[GGA-PBEsol] CaPtTe (calcium platinum telluride) (space group I4_1md, no. 109): cell volume V (12 atoms) = 292.6 Å³
[r²SCAN+rVV10] CoGeMoSe6 (space group P1, no. 1): cell volume V = 1652 Å³, number of atoms in the cell = 72
[r²SCAN] Ti8Ru8Ir8Ga7Si (space group F-43m, no. 216): cell volume V (128 atoms) = 1786 Å³
[r²SCAN+rVV10] ordered Rb0.5Li0.5SrBr3 (space group R3, no. 146): cell volume V (hexagonal axes, 30 atoms) = 1052 Å³
[BEEF-vdW] intermetallic HfPtPdAu (space group I-4m2, no. 119): cell volume V = 137.3 Å³, number of formula units Z = 2
[MACE-MPA-0 (machine-learned potential)] ordered Pt2Ge0.5Si0.5 (space group P-6, no. 174): cell volume V (18 atoms) = 275.2 Å³
[r²SCAN] KRb2ScCl6 (space group R-3): cell volume V (hexagonal axes, Z = 3) = 937.3 Å³
[r²SCAN] ordered BeCd0.5Hg0.5Te2 (space group I-4, no. 82): cell volume V = 450.7 Å³, number of atoms in the cell = 16
[r²SCAN] Nb5CrRu4 (space group P4/mmm): cell volume V (Z = 1) = 156.2 Å³
[r²SCAN+U] Sr4CoTaO8 (strontium cobalt tantalum oxide) (space group Cmmm, no. 65): cell volume V (28 atoms) = 376.6 Å³
[HSE] ZrNb2Si2C5 (space group P3m1, no. 156): cell volume V = 129.1 Å³, number of formula units Z = 1, volume per atom = 12.91 Å³
[PET-OMAD-S (machine-learned potential)] intermetallic Cu3Al (space group P2_1/m, no. 11): cell volume V = 97.36 Å³, number of formula units Z = 2
[optPBE-vdW] MgGa5 (space group R32): cell volume V (hexagonal axes) = 352.0 Å³, number of formula units Z = 3
[r²SCAN] CaPd2SiAs (space group I4mm): cell volume V (10 atoms) = 179.6 Å³, volume per atom = 17.96 Å³
[r²SCAN0] wakefieldite-(Nd) (NdVO4): cell volume V (24 atoms) = 343.4 Å³
[r²SCAN] LiSc2Ga2 (space group P4/mbm): cell volume V = 192.4 Å³, number of formula units Z = 2